Computed values

- Rh21NiPt2 (Immm): PBEsol+DMFT linear specific heat coefficient γ 104.21 mJ/(mol K²)
- CaNiO3 (100) surface (I4/mcm), 10.1 Å slab: PBEsol+DMFT linear specific heat coefficient γ 2.215 mJ/(mol K²)
- CuFO (C2/m): PBEsol+DMFT linear specific heat coefficient γ 2.373 mJ/(mol K²)
- AgCo4 (R-3m): PBEsol+DMFT linear specific heat coefficient γ 71.35 mJ/(mol K²)
- Au2La2Y (P4/mbm): r2SCAN meta-GGA energy above the convex hull 38 meV/atom, cohesive energy 4.49 eV per atom, DOS at the Fermi level 1.01 per eV per atom, Sommerfeld constant without mass enhancement 11.95 mJ/(mol K²), ρ 8.95 g cm⁻³, energy of formation including the spin-orbit interaction -0.753 eV per atom
- Ta2Ga2Al (C2/c): r2SCAN meta-GGA energy above the convex hull 80 meV/atom, cohesive energy 5.29 eV per atom, DOS at the Fermi level 0.41 per eV per atom, Sommerfeld constant without mass enhancement 4.80 mJ/(mol K²), ρ 11.13 g cm⁻³, energy of formation including the spin-orbit interaction -0.257 eV per atom
- Co8Pt (I4/mmm): PBEsol+DMFT linear specific heat coefficient γ 116.10 mJ/(mol K²)
- HfPdCuIn (F-43m): PET-OMAD-S (machine-learned potential) frequency of the lowest Γ-point optical mode (negative values denote imaginary frequencies) 110.2 1/cm, mean coefficient of linear thermal expansion at T = 300 K 13.57 ppm/K, Grüneisen coefficient at a temperature of 300 K 2.315, molar heat capacity at constant pressure and 300 K 99.60 J/(mol K), entropy S at T = 298.15 K 165.64 J/(mol K)
- VHf3S7Se (P3m1): PBEsol+DMFT linear specific heat coefficient γ 57.50 mJ/(mol K²)
- AlSiSr (P-6m2): r2SCAN meta-GGA SC gap 0.74 meV, relative variation of the superconducting energy gap Δ 62 %, London penetration depth λL 65 nm, ξ 100 nm, γ (with electron-phonon mass enhancement) 4.8 mJ/(K² mol of formula units), electronic density of states N(EF) for both spin directions 0.39 per eV per atom; vs expt.: AlSiSr (phase not stated): Sommerfeld coefficient 5.4 mJ/(mol K²)
- Ce3Pt4 (R-3): r2SCAN meta-GGA energy above the convex hull 4 meV/atom, cohesive energy 6.13 eV per atom, DOS at the Fermi level 1.30 per eV per atom, Sommerfeld constant without mass enhancement 21.49 mJ/(mol K²), ρ 12.83 g cm⁻³, energy of formation including the spin-orbit interaction -1.137 eV per atom
- C4H6MnN6O3 (P21/c): r2SCAN+rVV10 isochoric molar heat capacity at 50 K 66 J/(mol K), isochoric molar heat capacity at 100 K 140 J/(mol K), isochoric molar heat capacity at 200 K 226 J/(mol K), isochoric molar heat capacity at 298 K 280 J/(mol K), isochoric molar heat capacity at 600 K 360 J/(mol K), isochoric molar heat capacity at 1000 K 412 J/(mol K)
- Mo2TaV6 (C2/m): r2SCAN meta-GGA energy above the convex hull 57 meV/atom, cohesive energy 5.31 eV per atom, DOS at the Fermi level 1.18 per eV per atom, Sommerfeld constant without mass enhancement 25.02 mJ/(mol K²), ρ 8.72 g cm⁻³, energy of formation including the spin-orbit interaction -0.061 eV per atom
- NdIrP (I41md): r2SCAN meta-GGA (remark: 4f levels left out) energy above the convex hull 50 meV/atom, DOS at the Fermi level 0.55 per eV per atom, Sommerfeld constant without mass enhancement 3.87 mJ/(mol K²), ρ 10.23 g cm⁻³, energy of formation including the spin-orbit interaction -1.294 eV per atom
- CaMg5Ni2 (Immm): r2SCAN meta-GGA energy above the convex hull 96 meV/atom, cohesive energy 2.53 eV per atom, DOS at the Fermi level 0.57 per eV per atom, Sommerfeld constant without mass enhancement 10.72 mJ/(mol K²), ρ 2.80 g cm⁻³
- titanium ditelluride (TiTe2) (P63mc): PBEsol+DMFT linear specific heat coefficient γ 4.620 mJ/(mol K²)
- NbSbV2 (Ama2): r2SCAN meta-GGA energy above the convex hull 48 meV/atom, cohesive energy 4.84 eV per atom, DOS at the Fermi level 0.40 per eV per atom, Sommerfeld constant without mass enhancement 3.80 mJ/(mol K²), ρ 8.17 g cm⁻³, energy of formation including the spin-orbit interaction -0.257 eV per atom
- tetragonal Heusler FeRh2Sb: r2SCAN meta-GGA energy above the convex hull 115 meV/atom, cohesive energy 4.79 eV per atom, DOS at the Fermi level 0.49 per eV per atom, Sommerfeld constant without mass enhancement 4.64 mJ/(mol K²), ρ 10.71 g cm⁻³, energy of formation including the spin-orbit interaction -0.257 eV per atom
- AgCoPtSc (Pmmm): PBEsol+DMFT linear specific heat coefficient γ 39.184 mJ/(mol K²)
- Au8SnSb6 (P-1): r2SCAN meta-GGA energy above the convex hull 78 meV/atom, cohesive energy 3.04 eV per atom, DOS at the Fermi level 0.31 per eV per atom, Sommerfeld constant without mass enhancement 10.9 mJ/(mol K²), ρ 11.03 g cm⁻³, energy of formation including the spin-orbit interaction 0.028 eV per atom
- ScAlTiO5 (Pnma): r2SCAN, harmonic ω_upper/ω_lower of the lowest phonon gap (r2SCAN, 1 if none) 1, r2SCAN-calculated energy of zero-point motion 77.6 meV/atom, vib. entropy (298 K, r2SCAN) 118.4 J/(mol K)
- LaOSc2Zr (P4/mmm): r2SCAN meta-GGA energy above the convex hull 110 meV/atom, cohesive energy 5.28 eV per atom, DOS at the Fermi level 1.15 per eV per atom, Sommerfeld constant without mass enhancement 13.50 mJ/(mol K²), ρ 5.42 g cm⁻³
- CCoY (P42/mmc), double counting: fixed, bands: pbesol, kelvin: 600: PBEsol+DMFT at 600 K with a fixed double counting, paramagnetic PM-state E_gap (DMFT) 0.0 eV, DMFT mass enhancement 2.35, Sommerfeld coefficient γ per formula unit from DMFT 22.3 mJ/(mol K²), largest PM-state long-lived site magnetic moment along one axis calculated with DMFT 0.71 Bohr magnetons, maximum instantaneous local moment along a single axis (DMFT) 1.55 Bohr magnetons; vs expt.: CCoY (P42/mmc): band gap 0 eV (a metal, no gap), Sommerfeld coefficient 14.01 mJ/(mol K²)
- BaW3O9 (Pmma): r2SCAN+U energy above the convex hull 7 meV/atom, DOS at the Fermi level 0.09 per eV per atom, Sommerfeld constant without mass enhancement 2.9 mJ/(mol K²), ρ 7.56 g cm⁻³, electronic density of states N(EF) with SO coupling 0.10 per eV per atom
- WTi2S2Se4 (Cm): PBEsol+DMFT linear specific heat coefficient γ 7.371 mJ/(mol K²)
- AlFe2Hf (Fm-3m): PBEsol+DMFT linear specific heat coefficient γ 24.456 mJ/(mol K²)
- NiPt2Se4 (Fd-3m): r2SCAN meta-GGA energy above the convex hull 36 meV/atom, cohesive energy 4.10 eV per atom, DOS at the Fermi level 0.25 per eV per atom, Sommerfeld constant without mass enhancement 4.06 mJ/(mol K²), ρ 9.23 g cm⁻³, energy of formation including the spin-orbit interaction -0.364 eV per atom
- Ag3Ba2PdSb4 (P-4m2): r2SCAN+rVV10 energy above the convex hull 60 meV/atom, cohesive energy 3.57 eV per atom, DOS at the Fermi level 0.44 per eV per atom, Sommerfeld constant without mass enhancement 10.4 mJ/(mol K²), ρ 7.57 g cm⁻³, energy of formation including the spin-orbit interaction -0.613 eV per atom
- MnPd9Sn2 (P4/mmm): r2SCAN meta-GGA energy above the convex hull 14 meV/atom, cohesive energy 4.33 eV per atom, DOS at the Fermi level 0.58 per eV per atom, Sommerfeld constant without mass enhancement 16.4 mJ/(mol K²), ρ 11.06 g cm⁻³, energy of formation including the spin-orbit interaction -0.436 eV per atom
- IrRh3Sn4Sr2 (P-4m2): r2SCAN meta-GGA energy above the convex hull 12 meV/atom, cohesive energy 4.64 eV per atom, DOS at the Fermi level 0.48 per eV per atom, Sommerfeld constant without mass enhancement 11.3 mJ/(mol K²), ρ 8.63 g cm⁻³, energy of formation including the spin-orbit interaction -0.629 eV per atom
- NaPbTi2O6 (C2/c): r2SCAN meta-GGA energy above the convex hull 114 meV/atom, cohesive energy 5.52 eV per atom, DOS at the Fermi level 0.16 per eV per atom, Sommerfeld constant without mass enhancement 3.8 mJ/(mol K²), ρ 4.67 g cm⁻³, energy of formation including the spin-orbit interaction -2.454 eV per atom
- BaBiRhSb (Cmcm): r2SCAN+rVV10 energy above the convex hull 5 meV/atom, cohesive energy 4.17 eV per atom, DOS at the Fermi level 0.36 per eV per atom, Sommerfeld constant without mass enhancement 3.36 mJ/(mol K²), ρ 8.41 g cm⁻³, energy of formation including the spin-orbit interaction -0.816 eV per atom